Computed values

Sc2AlInO6 (P21/c) was studied in N12 (remark: doubtful: the cell and its end members may not have kept one structure), where its enthalpy of mixing ΔH$_{mix}$ from the Pnma end members ScAlO$_3$ and ScInO$_3$ equals 22.71 meV per atom.